| formula | symmetry | functional | constant-volume heat capacity (Cv, 50 K) [J/(mol K)] | constant-volume heat capacity (Cv, 100 K) [J/(mol K)] | constant-volume heat capacity (Cv, 200 K) [J/(mol K)] | constant-volume heat capacity (Cv, 298 K) [J/(mol K)] | constant-volume heat capacity (Cv, 600 K) [J/(mol K)] | constant-volume heat capacity (Cv, 1000 K) [J/(mol K)] |
|---|---|---|---|---|---|---|---|---|
| Cs3AlTe3 | P2_1/c | r2SCAN+rVV10 | 113.4 | 144.9 | 163.8 | 169.4 | 172.9 | 174.3 |
| Sr6TeSe2S3 | C2/m | r2SCAN+rVV10 | 112 | 217 | 275 | 288 | 296 | 299 |
| SrIn2O4 (strontium indate) | Fd-3m | r²SCAN | 26.6 | 65.8 | 119.7 | 144.2 | 165.9 | 171.5 |
| TaW | Fd-3m | r²SCAN | 14.2 | 34.2 | 45.2 | 47.6 | 49.4 | 49.6 |
| YNi2B2C | I4/mmm | r²SCAN | 15.0 | 47.4 | 91.2 | 112.8 | 136.2 | 144.6 |
| K2AlF5 (potassium pentafluoroaluminate) | P4/mmm | r²SCAN | 43.2 | 89.6 | 142.4 | 166.4 | 189.6 | 196.0 |
| Ti3B2 | P4/mbm | r²SCAN | 6.0 | 34.0 | 77.5 | 98.0 | 117.0 | 121.5 |
| BaGdCuTe3 | Cmcm | r2SCAN+rVV10 | 82.2 | 125.4 | 142.8 | 146.4 | 148.8 | 149.4 |
| Rb2Al2Sb2O7 | P-3m1 | r²SCAN | 73 | 134 | 204 | 247 | 298 | 313 |
| NaSn(C2O4)F·H2O | P-1 | r2SCAN+rVV10 | 44 | 97 | 155 | 187 | 238 | 264 |
| Ag2MgTiS4 | I-4 | r²SCAN | 64.8 | 112.8 | 162.4 | 180.0 | 194.4 | 197.6 |
| Sc11Ru4 | Fm-3m | r²SCAN | 106 | 236 | 327 | 351 | 369 | 372 |